{"compound": "C2 Cs2 Cu1 O6", "space_group": "Fdd2", "method": "r2SCAN", "unit-cell volume [Å³]": 1536, "number of formula units Z": 8, "volume per atom [Å³]": 17.45}
{"compound": "GaP", "space_group": "P42/mnm", "method": "r2SCAN", "volume of the unit cell (8 atoms) [Å³]": 170.8}
{"compound": "CrIrCoSn", "space_group": "F-43m", "method": "PBEsol", "conventional cell volume (16 atoms) [Å³]": 228.1}
{"compound": "Ca2 Cr1 O5 Sb1", "space_group": "Ima2", "method": "PBE+U", "conventional cell volume (Z = 4) [Å³]": 495.4, "volume per atom [Å³]": 13.76}